Computed values

When Ta3Co4B7 in Cmcm is calculated with r²SCAN, the tantalum 5d occupation number per atom is 3.9, the occupied Ta 5d band centre relative to EF is -4.03 eV, the cobalt 3d occupation number per atom is 7.8, the occupied Co 3d band centre relative to EF is -2.47 eV, the boron 2p occupation number per atom is 2.6 and the occupied B 2p band centre relative to EF is -5.38 eV.

When ScV2Pt9 in P4/mmm is calculated with r²SCAN, the scandium 3d occupation number per atom is 1.8, the occupied Sc 3d band centre relative to EF is -3.32 eV, the vanadium 3d occupation number per atom is 3.7, the occupied V 3d band centre relative to EF is -2.20 eV, the platinum 5d occupation number per atom is 8.9 and the occupied Pt 5d band centre relative to EF is -3.73 eV.

We ran r²SCAN on Y4Mg3Cd in P4/mmm and found that its yttrium 4d occupation number per atom is 2.4, its occupied Y 4d band centre relative to EF is -1.17 eV, its cadmium 4d occupation number per atom is 9.9 and its occupied Cd 4d band centre relative to EF is -8.85 eV.

When Zr6CuZn in Pm-3 is calculated with r²SCAN, the zirconium 4d occupation number per atom is 3.2, the occupied Zr 4d band centre relative to EF is -1.26 eV, the copper 3d occupation number per atom is 9.6, the occupied Cu 3d band centre relative to EF is -3.00 eV, the zinc 3d occupation number per atom is 9.9 and the occupied Zn 3d band centre relative to EF is -6.87 eV.

When RhPd2Ga8 in C2/m is calculated with r²SCAN, the gallium 4p occupation number per atom is 2.0 and the occupied Ga 4p band centre relative to EF is -4.16 eV.

We ran r²SCAN+rVV10 on LaSbOSe2 in P4/nmm and found that its antimony 5p occupation number per atom is 2.2, its occupied Sb 5p band centre relative to EF is -3.82 eV, its oxygen 2p occupation number per atom is 4.7, its occupied O 2p band centre relative to EF is -3.18 eV, its selenium 4p occupation number per atom is 4.5 and its occupied Se 4p band centre relative to EF is -2.65 eV.

We ran r²SCAN on SrCuAuSn2 in I-4m2 and found that its tin 5p occupation number per atom is 3.3 and its occupied Sn 5p band centre relative to EF is -2.82 eV.

We ran r²SCAN+rVV10 on KBaAsS3 in P21/c and found that its potassium 3p occupation number per atom is 6.0, its occupied K 3p band centre relative to the VBM is -13.43 eV, its barium 5p occupation number per atom is 6.0, its occupied Ba 5p band centre relative to the VBM is -12.07 eV, its arsenic 4s occupation number per atom is 1.7 and its occupied As 4s band centre relative to the VBM is -10.59 eV.

When C9H8ClCoN3O3 in Cc is calculated with r²SCAN+rVV10, the nitrogen 2p occupation number per atom is 3.2, the occupied N 2p band centre relative to the VBM is -5.83 eV, the hydrogen 1s occupation number per atom is 0.5, the occupied H 1s band centre relative to the VBM is -7.35 eV, the chlorine 3p occupation number per atom is 5.7 and the occupied Cl 3p band centre relative to the VBM is -2.51 eV.

We ran r²SCAN on Mg2Cu4Ga3 in Cmce and found that its copper 3d occupation number per atom is 9.7, its occupied Cu 3d band centre relative to EF is -3.51 eV, its gallium 4s occupation number per atom is 1.3, its occupied Ga 4s band centre relative to EF is -6.84 eV, its gallium 4p occupation number per atom is 2.9 and its occupied Ga 4p band centre relative to EF is -3.48 eV.

When LiBiNpS4 in Imma is calculated with r²SCAN+rVV10, the bismuth 6s occupation number per atom is 2.0, the occupied Bi 6s band centre relative to the VBM is -9.92 eV, the bismuth 6p occupation number per atom is 2.1, the neptunium 6d occupation number per atom is 2.3, the neptunium 5f occupation number per atom is 3.9 and the occupied Np 5f band centre relative to the VBM is -1.10 eV.

When Mg2Ni12Si7 in P-6 is calculated with r²SCAN, the nickel 3d occupation number per atom is 8.9, the occupied Ni 3d band centre relative to EF is -2.60 eV, the silicon 3p occupation number per atom is 3.2 and the occupied Si 3p band centre relative to EF is -4.49 eV.